DFT results

As₃GaIn₃P in R3m, rhombohedral by GFN1-xTB (tight binding) => volume of the unit cell (hexagonal axes) 628.9 Å³, number of atoms in the cell 24
CsKRb2Mg4Sb4 in I4mm by PBEsol+D3(BJ) => cell volume V 756.7 Å³, number of atoms in the cell 24
Ag₄Cu₃Ni in C2/m, monoclinic by r2SCAN => cell volume (Z = 2) 229.4 Å³
CdLa₂Si₂ in C2/m, monoclinic by r2SCAN => cell volume 506.2 Å³, number of atoms in the cell 20
pyrite-type iridium oxide by PBEsol => unit cell volume (Z = 4) 116.0 Å³
Cu₂NaO₄Rb in Cmmm, orthorhombic by r2SCAN+rVV10 => unit cell volume (16 atoms) 253.3 Å³
hexagonal vanadium disilicide by vdW-DF3-opt2 => unit cell volume (Z = 3) 114.0 Å³
Ag₂HgSe₄Si in Pmn2₁, orthorhombic by LDA => unit cell volume (Z = 2) 391.0 Å³, volume per atom 24.44 Å³
GaHLi in R-3m, rhombohedral by PBEsol => cell volume V (hexagonal axes, Z = 6) 247.9 Å³, volume per atom 13.77 Å³
CInZr₂ MAX phase by PBE0 => conventional cell volume 145.8 Å³, number of atoms in the cell 8
Al₃Mo₂PtW₂ in Cmm2, orthorhombic by r2SCAN => unit cell volume (16 atoms) 244.0 Å³
In₆Sn in R-3, rhombohedral by r2SCAN => unit cell volume (hexagonal axes, 21 atoms) 565.1 Å³
Cl₆Cs₂Th in Fm-3m, cubic by r2SCAN => conventional cell volume 1270 Å³, number of atoms in the cell 36, volume per atom 35.29 Å³
C₁₄H₂₈Eu₂N₄O₂₄ in P-1, triclinic by r2SCAN+rVV10 => conventional cell volume (Z = 1) 671.8 Å³
β-Cu(HCO₂)₂ by r2SCAN => unit cell volume (18 atoms) 199.1 Å³
D022 Ni₃Ta in I4/mmm, tetragonal by EAM (force field) => unit cell volume 94.83 Å³, number of formula units Z 2
InNi₉Sn₂ in P4/mmm, tetragonal by MACE-MPA-0 (machine-learned potential) => conventional cell volume (Z = 1) 155.4 Å³
CdHg₃S₄ in Pmm2, orthorhombic by HSE06 => unit cell volume 207.6 Å³, number of formula units Z 1
MgRbScSe₃ in P2₁/m, monoclinic by r2SCAN+rVV10 => volume of the conventional unit cell (12 atoms) 340.3 Å³
As₂CaLi₄ in P6₃/mmc, hexagonal by r2SCAN => unit cell volume 504.3 Å³, number of atoms in the cell 28, volume per atom 18.01 Å³
AlCTa₂ MAX phase in P6₃/mmc, hexagonal by r2SCAN => cell volume 113.9 Å³, number of formula units Z 2
Na2H2SbI in Pm by MACE-MPA-0 (machine-learned potential) (remark: doubtful: it relaxed to a cell whose proportions differ from the given one's by over 8%) => volume of the conventional unit cell 149.6 Å³, number of atoms in the cell 6
Cu₃Mg₂Zn in R-3m, rhombohedral by r2SCAN => unit cell volume (hexagonal axes) 259.0 Å³, number of atoms in the cell 18
AuZn3 in P63/mmc by r2SCAN+SOC => cell volume V (Z = 2) 117.9 Å³, volume per atom 14.74 Å³